Calculated properties

EAM (force field) predicts that TiNi3 in Fmmm, #69 has a unit-cell volume (Z = 4) of 195.1 Å³.

SevenNet-l3i5 (machine-learned potential) predicts that ZnTaNi2 in P4/mmm, #123 has a unit-cell volume of 52.26 Å³ and a number of formula units Z of 1.

PET-OMat-S (machine-learned potential) predicts that rutile manganese(II) fluoride has a unit-cell volume (6 atoms) of 82.84 Å³ and a volume per atom of 13.81 Å³.

HSE predicts that CsRb2I3Br6 in C2/m, #12 has a unit-cell volume of 978.0 Å³ and a number of atoms in the cell of 24.

GGA-PBEsol gives CsMnFeO6 in P-31m (remark: not the ground state; doubtful) a unit-cell volume (Z = 2) of 268.1 Å³ and a volume per atom of 14.90 Å³.

r²SCAN gives Ti5TaC3 in C2/m, #12 a unit-cell volume (36 atoms) of 477.7 Å³.

r²SCAN predicts that InAl2NP2 in I-4m2, #119 has a unit-cell volume of 213.3 Å³ and a number of formula units Z of 2.

GGA-PBEsol gives ScIn3N4 in Pm-3m, #221 a unit-cell volume of 98.18 Å³ and a number of formula units Z of 1.

r2SCAN+rVV10 gives RbAsS3 in P21, #4 a unit-cell volume (Z = 2) of 274.0 Å³ and a volume per atom of 27.40 Å³.

PET-MAD-S 1.6 (machine-learned potential) gives Cs2NaIrF6 in Fm-3m, #225 a unit-cell volume of 669.4 Å³, a number of formula units Z of 4 and a volume per atom of 16.73 Å³.

r²SCAN predicts that ordered Mo0.25W0.75Rh2 in Pm, #6 has a unit-cell volume of 170.9 Å³ and a number of atoms in the cell of 12.

PET-OMat-S (machine-learned potential) predicts that AlSb in F-43m has a unit-cell volume of 241.8 Å³ and a number of formula units Z of 4.

r²SCAN predicts that H2HfTeO6 in R-3, #148 has a unit-cell volume (hexagonal axes) of 270.1 Å³ and a number of formula units Z of 3.

GGA-PBE predicts that Sc4O3S3 in R32, #155 has a unit-cell volume (hexagonal axes, Z = 3) of 483.2 Å³.

GGA-PBEsol gives Sr3CaN2H2 in R-3m, #166 a unit-cell volume (hexagonal axes) of 875.7 Å³ and a number of formula units Z of 6.

PET-OMat-S (machine-learned potential) gives Ca5ZnO6 in P2/m, #10 a unit-cell volume of 161.9 Å³, a number of atoms in the cell of 12 and a volume per atom of 13.49 Å³.